DFT results

* tetragonal Nb₂OsB₂ [P4/mnc]: r2SCAN mean Bader charge on niobium atoms 1.41 e, mean Bader charge on osmium atoms -0.87 e, mean Bader charge on boron atoms -0.97 e
* orthorhombic BaThBr₆ [Pmma], La substitutional on Ba (La_Ba): r2SCAN+rVV10 with HSE06 band edges (remark: further charges may be stable; Its formation energy is below zero at every Fermi level, so either the crystal takes up this defect in bulk, or a competing phase that would limit it isn't listed) no. of unpaired electrons for defect charge +1 0.00, no. of unpaired electrons for defect charge 0 1
* FePd7 [Fm-3m]: HSE06 (remark: without LO-TO splitting) maximum zone-center phonon frequency (no LO-TO splitting) 239 cm^-1
* IrCuAl2 [Cmme]: r2SCAN shear modulus of elasticity 106 GPa, elastic modulus (E) 270 GPa
* trigonal In₃GaSe₄ [P3m1], Hg substitutional on Ga (Hg_Ga), sublattice concentration 1/4: rev-vdW-DF2 (remark: doubtful: the moment doesn't fit the electron count, so bands are partly filled on this k-mesh) total spin magnetic moment of the cell 0.541 μ_B, largest local spin magnetic moment μ_spin 0.030 μ_B
* tetragonal CuAgAu₆ [P4/mmm]: r2SCAN worst-axis ρ0λ 10.7 ×10⁻¹⁶ Ω m²
* XA-type V₂FeAl, j: 0.45, double counting: fixed, bands: r2scan, kelvin: 600: r2SCAN+DMFT at 600 K with J = 0.45 eV and a fixed double counting, paramagnetic paramagnetic DMFT band gap 0.0 eV, largest long-lived local moment along one axis in paramagnetic DMFT 0.95 μ_B, largest DMFT instantaneous local moment m_inst along the spin quantisation axis 1.98 μ_B
* orthorhombic Ti₃CrRh₂ [Cmmm]: r2SCAN unscreened plasma energy of the conduction electrons 3.45 eV, smallest eigenvalue of the unscreened plasma frequency tensor 2.95 eV, lowest plasmon energy ħω_pl 10.43 eV, Q_LSP (−ε′/ε″) at 633 nm 0.08, opaque-surface solar absorptance α_sol 39 %, T_vis of a 10 nm film 15 %
* NbGe [P213]: PBEsol bulk modulus B 174 GPa
* KTP-type potassium germanyl phosphate: r2SCAN shifted to the HSE06 gap refractive index along the a axis at 589 nm 1.66, refractive index along the b axis at 589 nm 1.67, refractive index n in the crystallographic c direction at λ = 589 nm 1.67; vs observed: refractive index 1.6732 (at 589 nm, greatest principal value), refractive index 1.6585 (at 589 nm, least principal value)
* OsTe2 [Pnnm]: r2SCAN high-frequency dielectric constant 16.3, phonon contribution to the static permittivity 6.95, refractive index 4.04, optical anisotropy Δn 0.383, below-bandgap Fresnel reflectance 0.364, electronic dipole polarizability 13.9 Å³ per formula unit
* Rb2NiPd2O6 [C2/m]: r2SCAN+U energy above hull (E_hull) 0.0 meV atom⁻¹, crystallographic density Dx 5.69 g/cm3